Compound	Symmetry	Functional	Result
V2O3(SeO3)2	P21/c	r²SCAN	mean Bader charge (V) 2.31 e; mean Bader charge (Se) 2.16 e; mean Bader charge (O) -0.99 e
Sr2RhPdGa4	Amm2	r²SCAN	mean Bader charge (Sr) 1.36 e; mean Bader charge (Rh) -1.18 e; mean Bader charge (Pd) -1.10 e; mean Bader charge (Ga) -0.11 e